Crystal; Space group; Theory; Result
Co4 Ga2 Mg1 V1; #123; MACE-MPA-0 (machine-learned potential); unit cell volume (8 atoms) 97.73 Å³
C2 Hf1 Mo1 W1; #160; PBEsol; "cell volume (hexagonal axes) 185.9 Å³; number of atoms in the cell 15"
Mg1 O4 Pt1 Zn1; #74; PBEsol; "volume of the unit cell 306.8 Å³; number of atoms in the cell 28"
Cd1 K4 N2; #166; PET-OMAD-S (machine-learned potential); "cell volume V (hexagonal axes) 515.7 Å³; number of atoms in the cell 21; volume per atom 24.56 Å³"
Al1 Ga1 In1 S6 Sc1; #146; PBE; unit-cell volume (hexagonal axes, Z = 3) 601.7 Å³
Ag1 Al3; #187; LDA; "unit cell volume 63.66 Å³; number of formula units Z 1"
Ge1 Si7 Sn4; #8; PBEsol; "unit cell volume 591.8 Å³; number of formula units Z 2; volume per atom 24.66 Å³"
Mg2 S7 Zn5; #160; HSE06; cell volume V (hexagonal axes, Z = 3) 870.2 Å³
O1 Zn1; #216; PBEsol; unit cell volume (8 atoms) 94.26 Å³
K5Li4Au; P-3m1; r²SCAN; "cell volume V 435.3 Å³; number of atoms in the cell 10; volume per atom 43.53 Å³"
Hf3 N4; #12; r2SCAN-L; "cell volume V (14 atoms) 182.7 Å³; volume per atom 13.05 Å³"
MgGe2O5; P-1; r²SCAN; unit cell volume (Z = 2) 162.0 Å³
Mg3 S2 Se1; #9; r²SCAN; volume of the unit cell (Z = 4) 571.9 Å³
Cd2In2O5; P-3m1; PBE+D3(BJ); "volume of the conventional unit cell (9 atoms) 120.6 Å³; volume per atom 13.40 Å³"
Sb1 Sc1 Sn1 Te4; #8; rev-vdW-DF2; "cell volume 439.6 Å³; number of atoms in the cell 14"
Nb2Sn3Pb; Fdd2; PBEsol; volume of the conventional unit cell (Z = 8) 1072 Å³
Ba1 O8 Sr2 V2; #166; r²SCAN; unit cell volume (hexagonal axes, 39 atoms) 566.7 Å³
B1 Co5 Si2; #140; r²SCAN; "cell volume (32 atoms) 317.4 Å³; volume per atom 9.920 Å³"
cubic HfB; -; PBE; "volume of the conventional unit cell 113.6 Å³; number of atoms in the cell 8"
S4 Sn2 Ti1; #55; r2SCAN+rVV10; volume of the unit cell (14 atoms) 346.4 Å³
B1 Ga2 In1 N4; #115; r²SCAN; "volume of the unit cell 86.24 Å³; number of atoms in the cell 8"
Al1 O6 Sc3; #148; r2SCAN+rVV10; conventional cell volume (hexagonal axes, 60 atoms) 655.2 Å³
Au1 B4 C4 Li3; #10; PBE; "volume of the unit cell 104.0 Å³; number of atoms in the cell 12"
Hf1 N2 O8 Pb1; #147; r²SCAN; volume of the unit cell (12 atoms) 139.1 Å³